DFT results

Compound, Symmetry, System, Method, Remark, Result
NbBr3F6, "P-1, no. 2", -, r²SCAN+rVV10, -, nearest neighbours (Nb–F) 1.87 Å; nearest neighbours (Br–Br) 2.31 Å
InAlS3, "P61, no. 169", -, Slack's formula on r²SCAN's elastic constants, -, lattice thermal conductivity at 300 K by Slack's formula 1.31 W/(m K)
Ba4Y2Cu5PdO14, Fmmm, -, r2SCAN meta-GGA, has imaginary modes, most imaginary phonon frequency -158 cm-1
BaCaGaF7, "P2/c, no. 13", "(010) face, terminated by half a layer of F over 2 F, from the bulk band edges", r2SCAN meta-GGA, -, surface ionization energy 9.10 eV
Ti3Ni2Pd3, "Immm, no. 71", -, r2SCAN meta-GGA, -, nearest neighbours (Ti–Ni) 2.49 Å; nearest neighbours (Ni–Pd) 2.67 Å; nearest neighbours (Ti–Pd) 2.67 Å
Cu2TiSe3, C2/m, -, r2SCAN meta-GGA, -, rms displacement along one axis at 0 K (Cu) 0.049 Å; rms displacement along one axis at 0 K (Ti) 0.045 Å; rms displacement along one axis at 0 K (Se) 0.041 Å
Ru7B3, "P63mc, no. 186", -, r2SCAN meta-GGA, -, reflectance (450 nm) 57 %; reflectance (550 nm) 66 %; reflectance (633 nm) 72 %; reflectance (650 nm) 73 %
V4WCr5, "P4/mmm, no. 123", -, r2SCAN meta-GGA, -, mean Bader charge (V) 0.48 e; mean Bader charge (W) -0.41 e; mean Bader charge (Cr) -0.30 e
Mg2AuSn, P4/mmm, "(110) surface, 11.5 Å film", r²SCAN+rVV10, doubtful: it includes the strain energy of another functional's geometry, surface energy 0.90 J/m²
CoNiZn2, "P4/mmm, no. 123", -, r2SCAN meta-GGA, -, field gradient Vzz (Co) -2.27 ×10²¹ V/m²; field gradient's asymmetry (Co) 0.02; quadrupole coupling size (Co) 23.1 MHz; highest NQR line (Co) 4.94 MHz; field gradient Vzz (Ni) -1.39 ×10²¹ V/m²; field gradient's asymmetry (Ni) 0.41
Ca3Sb2, Pnma, -, r²SCAN+rVV10 and r²SCAN, -, electron Frohlich coupling 1.68; electron polaron binding 39 meV; hole Frohlich coupling 1.77; hole polaron binding 43 meV; mean longitudinal polar phonon 23 meV
ScAu3Zn2, P-3m1, -, r2SCAN meta-GGA, -, states at Fermi level with spin-orbit coupling 0.35 per eV per atom
RbAgZrTe3, "P21/m, no. 11", -, r²SCAN+rVV10, -, nearest neighbours (Ag–Te) 2.78 Å; nearest neighbours (Zr–Te) 2.84 Å; nearest neighbours (Rb–Te) 3.59 Å
In4Te3, "Pnnm, no. 58", -, HSE06+SOC, -, "undoped Seebeck coefficient (a, 300 K) -471 μV/K; undoped Seebeck coefficient (a, 600 K) -315 μV/K; undoped Seebeck coefficient (a, 900 K) -296 μV/K; undoped Seebeck coefficient (b, 300 K) 269 μV/K; undoped Seebeck coefficient (b, 600 K) 98 μV/K"
MgSnTeO6, "P-31c, no. 163", absolute temperature 600 K, r2SCAN meta-GGA, -, lattice thermal conductivity within one 100 nm grain (a) 4.2 W/(m K); lattice thermal conductivity within one 100 nm grain (b) 4.2 W/(m K); lattice thermal conductivity within one 100 nm grain (c) 2.0 W/(m K)
MgHgSe2, "R3m, no. 160", holes in the valence band, HSE06+SOC, -, highest power factor over relaxation time (300 K) 6.0 ×10¹⁰ W/(m K² s); highest power factor over relaxation time (600 K) 17 ×10¹⁰ W/(m K² s); highest power factor over relaxation time (900 K) 33 ×10¹⁰ W/(m K² s)